Simulation summary

Ti3TaC2 in R-3m
functional: r²SCAN
calculated band gap including spin-orbit coupling: 0.00 eV

amorphous Al<sub>0.8</sub>B<sub>0.2</sub>O<sub>1.5</sub>
functional: r2SCAN+rVV10
remark: a learned potential made the glass
vibrational specific heat (harmonic, T = 500 K): 1.05 J/g·K
vibrational specific heat (harmonic, T = 600 K): 1.11 J/g·K

BaSr<sub>2</sub>O<sub>3</sub> in Immm
functional: r²SCAN
mean Bader charge on barium atoms: 1.46 e
mean Bader charge on strontium atoms: 1.54 e
mean Bader charge on oxygen atoms: -1.51 e

ZnTaNi<sub>2</sub> in P4/mmm
functional: HSEsol
remark: without LO-TO splitting
ω<sub>max</sub>(Γ): 252 cm^-1

La<sub>2</sub>MnSnSe<sub>5</sub> in Cmc2<sub>1</sub>
functional: r2SCAN+rVV10
VB1–VB2 splitting in the spin channel of the VBM: 0.16 eV

RuIr<sub>2</sub>Te<sub>6</sub> in C2/m
functional: r²SCAN
product of resistivity and electron mean free path along the least favourable axis: 308 ×10⁻¹⁶ Ω m²

Bi<sub>2</sub>Ta<sub>6</sub>O<sub>19</sub> in P6<sub>3</sub>/mcm
functional: r²SCAN
remark: elastically unstable
11 component of the elastic stiffness tensor in Voigt notation: 218 GPa
12 component of the elastic stiffness tensor in Voigt notation: 285 GPa
13 component of the elastic stiffness tensor in Voigt notation: 85.6 GPa
33 component of the elastic stiffness tensor in Voigt notation: 325 GPa
44 component of the elastic stiffness tensor in Voigt notation: 70.9 GPa

Cs3Fe2Cl9 in P63/mmc
functional: r2SCAN+U+rVV10
avg. Bader vol. (Cs): 35.6 Å³
avg. Bader vol. (Fe): 9.2 Å³
avg. Bader vol. (Cl): 30.0 Å³

CoSb(PO<sub>4</sub>)<sub>2</sub> in P-1
functional: r2SCAN+U
energy above the convex hull: 55 meV atom⁻¹
crystal density: 4.14 g/cm³
formation enthalpy with spin-orbit coupling: -2.046 eV per atom

wurtzite gallium(III) nitride, defect pair of P substituting for N and Sc substituting for Ga
functional: r²SCAN
remark: P_N–Sc_Ga(+6) can rearrange into a lower defect; P_N–Sc_Ga(+6) may not be converged
transition level (6+/+) above E<sub>v</sub>: -0.56 eV

Zr4SnGe in Imma
functional: GGA-PBEsol
remark: without LO-TO splitting
ω<sub>max</sub>(Γ): 245 cm^-1

La2Mg4CoCu in Amm2
functional: r²SCAN
orbital-resolved DOS at E<sub>F</sub> for La 5d (eV⁻¹ per La atom): 0.82
orbital-resolved DOS at E<sub>F</sub> for La 4f (eV⁻¹ per La atom): 0.086
orbital-resolved DOS at E<sub>F</sub> for Co 3d (eV⁻¹ per Co atom): 0.65
orbital-resolved DOS at E<sub>F</sub> for Cu 3d (eV⁻¹ per Cu atom): 0.051

Rb<sub>4</sub>Ac<sub>3</sub>BiS<sub>8</sub> in R-3m
functional: r2SCAN+rVV10
electron eff. mass (ab plane): 0.55 m_e
m<sub>e</sub>* along c: 0.89 m_e

C<sub>7</sub>H<sub>3</sub>F<sub>2</sub>N in P2<sub>1</sub>/m
functional: rVV10
average electron effective mass: 2.29 m_e

RaCo<sub>2</sub>N<sub>2</sub> in I4/mcm
functional: r²SCAN
product of resistivity and electron mean free path along the least favourable axis: 167 ×10⁻¹⁶ Ω m²

Ca<sub>2</sub>AuGa in P2<sub>1</sub>/m
functional: r²SCAN
plasma frequency: 3.82 eV
Fermi velocity v<sub>F</sub> (rms): 4.51 ×10⁵ m/s
ρ<sub>0</sub> × λ: 17.2 ×10⁻¹⁶ Ω m²
ω<sub>p</sub>,min: 2.31 eV
ħω_p (max): 5.60 eV
ρλ product along the best axis: 8.78 ×10⁻¹⁶ Ω m²

Ta<sub>2</sub>Nb<sub>3</sub>Ru in Cmmm
functional: r²SCAN
bandwidth of hyperbolic dispersion: 0.00 eV
interband ε<sub>2</sub> averaged over 800–2500 nm: 46

A15 Nb<sub>3</sub>Au, +0.5% biaxial strain in the (110) plane
functional: HSE06
remark: without LO-TO splitting
ω<sub>max</sub>(Γ): 189 cm^-1

NbTi<sub>4</sub>N<sub>5</sub> in I4/mmm
functional: SevenNet-0 (machine-learned potential)
heat of formation: -1.61 eV per atom

Sr<sub>2</sub>Au<sub>3</sub>ZnIn<sub>4</sub> in P-4m2
functional: r²SCAN
V<sub>zz</sub>(Sr): 2.31 ×10²¹ V/m²
electric field gradient asymmetry η at the strontium nucleus: 0.13
absolute value of the nuclear quadrupole coupling constant of strontium: 17.1 MHz
highest pure quadrupole resonance frequency of strontium: 2.84 MHz
V<sub>zz</sub>(Zn): -2.13 ×10²¹ V/m²
electric field gradient asymmetry η at the zinc nucleus: 0.00

In<sub>2</sub>HfI<sub>2</sub>Cl<sub>4</sub> in C2/m
functional: r2SCAN+rVV10
Hf–Cl nearest-neighbor distance: 2.44 Å
Hf–I nearest-neighbor distance: 2.85 Å
In–Cl nearest-neighbor distance: 3.17 Å

Si<sub>3</sub>TeO<sub>8</sub> in C2, on the lattice of TeSe3O8
functional: GGA-PBEsol
average electron effective mass: 1.67 m_e

TiIr4Zn3 in Im-3m
functional: r²SCAN
heat of formation: -0.48 eV per atom

Sr2Si5N8 in Cc, (110) surface
functional: r2SCAN+rVV10
surface energy per unit area: 1.85 J m-2

LaAl<sub>0.5</sub>Sc<sub>0.5</sub>O<sub>3</sub>/SrTiO<sub>3</sub> heterostructure on a (001) LaAl<sub>0.5</sub>Sc<sub>0.5</sub>O<sub>3</sub> substrate
functional: a dielectric-dependent hybrid + SOC
remark: this method failed a lab check: barrier for electrons
conduction band step from LaAl<sub>0.5</sub>Sc<sub>0.5</sub>O<sub>3</sub> to SrTiO<sub>3</sub>: -2.599 eV

BaCu<sub>2</sub>O<sub>2</sub> in I4<sub>1</sub>/amd
functional: r2SCAN+D3(BJ)
remark: without LO-TO splitting
ω<sub>max</sub>(Γ): 616 cm^-1

ordered In<sub>0.5</sub>Ga<sub>0.5</sub>O in R-3m, at 600 K
functional: r²SCAN
remark: metallic, and in good metals electrons carry most of the heat; the lattice part leaves out scattering by electrons, so may be too high
phonon thermal conductivity (κ<sub>ph</sub>): 8.2 W/mK
isotope-pure lattice thermal conductivity (LTC): 8.2 W/mK
lattice thermal conductivity κ<sub>L</sub> for 100 nm grains: 6.0 W/mK
lattice thermal diffusivity: 2.7 mm²/s
volumetric heat capacity at constant volume: 3.09 MJ/(m³ K)
heat-capacity-weighted anharmonic linewidth-to-frequency ratio in percent: 4.0

non-crystalline Zr₂₄.₇Al₆.₆Hf₅.₄La₁.₉O₃₈N₂₃.₃
functional: r2SCAN+rVV10
remark: a learned potential made the glass
Cahill–Pohl κ<sub>min</sub> at 300 K: 1.0 W/mK
κ<sub>min</sub> (Cahill-Pohl, high-T limit): 1.2 W/mK
longitudinal wave velocity: 5.72 km s⁻¹
transverse sound velocity: 3.05 km s⁻¹

La2Pd3GaAl4 in P-4m2
functional: r²SCAN
product of resistivity and electron mean free path along the least favourable axis: 38.2 ×10⁻¹⁶ Ω m²

Rb<sub>3</sub>CoO<sub>2</sub> in Pnma
functional: r²SCAN
b-axis hole mass m<sub>h</sub>,b: 34 m_e
hole eff. mass (c direction): 45 m_e

B11 TiAg in P4/nmm
functional: PBEsol+DMFT at 600 K with a fixed double counting, paramagnetic
DMFT-calculated electronic gap of the paramagnet: 0.0 eV
DMFT quasiparticle mass enhancement m*/m<sub>b</sub>: 1.12
γ<sub>DMFT</sub> per f.u.: 1.9 mJ/(mol K²)
DMFT instantaneous local magnetic moment: 1.671 Bohr magnetons
long-time local moment from DMFT: 0.04 Bohr magnetons

Hf<sub>3</sub>Ni<sub>2</sub>Ge<sub>3</sub> in Cmcm
functional: r²SCAN
C<sub>abs</sub>/V of a small sphere in water (400–700 nm): 14 μm²/μm³
C<sub>abs</sub>/V of a small sphere in water (700–1350 nm): 5.7 μm²/μm³